DFT results

Q: What does harmonic phonons in HSE06 (as a correction to r2SCAN's, with PBEsol+U's Born charges) give for LiMgFeO₃ (space group Imm2)?
A: The vibrational contribution to the entropy at T = 298 K at the HSE06 level is 92.4 J/(mol K), the isochoric phonon heat capacity at 298 K (harmonic, HSE06 hybrid functional) is 113.4 J/(mol K), the high-to-low edge ratio of the lowest-lying vibrational band gap with the HSE06 hybrid functional (1 for a gapless spectrum) is 1, the maximum HSE06 phonon frequency at Γ (no NAC) is 573 cm^-1, the largest imaginary phonon frequency (HSE06, given as negative, 0 if none) is 0 cm^-1 and the lowest HSE06 optical phonon frequency at Γ (negative if imaginary) is 208 cm^-1.

Task: estimate the harmonic phonons in HSE06 (with PBEsol+U's Born charges) result for K₃EuV₂O₈ (space group P2₁/m).
Answer: vibrational contribution to the entropy at T = 298 K at the HSE06 level 368 J/(mol K), isochoric phonon heat capacity at 298 K (harmonic, HSE06 hybrid functional) 276 J/(mol K), high-to-low edge ratio of the lowest-lying vibrational band gap with the HSE06 hybrid functional (1 for a gapless spectrum) 1.19, maximum HSE06 phonon frequency at Γ (no NAC) 947 cm^-1, largest imaginary phonon frequency (HSE06, given as negative, 0 if none) 0 cm^-1 and lowest HSE06 optical phonon frequency at Γ (negative if imaginary) 41 cm^-1